First-principles data

tetragonal WRu in P4/mmm was studied in PET-OMat-S (machine-learned potential), where its volume of the unit cell equals 30.05 Å³ and its number of atoms in the cell equals 2.
Within r²SCAN, rhombohedral magnesium zirconate (MgZrO$_{3}$) in R3c is found to have a unit cell volume (hexagonal axes, 30 atoms) of 344.7 Å³.
triclinic MgCdZnSe$_{3}$ in P1 was studied in GGA-PBEsol, where its volume of the unit cell equals 305.0 Å³ and its number of formula units Z equals 2.
Within GGA-PBEsol, rhombohedral ZnPtF$_{6}$ in R$\bar{3}$ is found to have a unit cell volume (hexagonal axes, 24 atoms) of 295.9 Å³.
monoclinic Ge$_{3}$Si in P2/m was studied in r²SCAN, where its volume of the conventional unit cell equals 176.4 Å³, its number of formula units Z equals 2 and its volume per atom equals 22.04 Å³.
orthorhombic Fe$_{3}$Ni$_{5}$ in Cmmm was studied in r²SCAN, where its unit-cell volume equals 176.3 Å³ and its number of atoms in the cell equals 16.
monoclinic Fe$_{5}$Co$_{3}$B$_{4}$ in Cm was studied in LDA, where its unit cell volume (Z = 2) equals 198.2 Å³.
Within r2SCAN+D4, epsilon-silver vanadium oxide is found to have a cell volume V (34 atoms) of 400.9 Å³.
Within LDA, rhombohedral CuTaO$_{3}$ in R$\bar{3}$c is found to have a conventional cell volume (hexagonal axes) of 318.9 Å³, a number of formula units Z of 6 and a volume per atom of 10.63 Å³.
MoAgZn6 in Fm-3m was studied in r²SCAN, where its conventional cell volume (Z = 4) equals 464.6 Å³.
Within GGA-PBEsol, Cu2InAlSeS3 in P1 is found to have a volume of the unit cell of 160.9 Å³ and a number of formula units Z of 1.
Zr2TiSi4SbSe in Amm2 was studied in r²SCAN, where its cell volume V (36 atoms) equals 635.4 Å³ and its volume per atom equals 17.65 Å³.
trigonal Cd$_{5}$Cu in P$\bar{3}$m1 was studied in r²SCAN, where its conventional cell volume (6 atoms) equals 118.7 Å³.
tetragonal CaIrNiSi$_{2}$ in I$\bar{4}$m2 was studied in HSE06, where its unit cell volume equals 157.5 Å³, its number of atoms in the cell equals 10 and its volume per atom equals 15.75 Å³.
rhombohedral chromium(III) fluoride (CrF$_{3}$) in R$\bar{3}$c was studied in r2SCAN+U, where its unit cell volume (hexagonal axes, 24 atoms) equals 278.6 Å³ and its volume per atom equals 11.61 Å³.
Ba2Cu3ScO6 in P4/mmm was studied in r2SCAN+U, where its unit cell volume equals 170.6 Å³ and its number of atoms in the cell equals 12.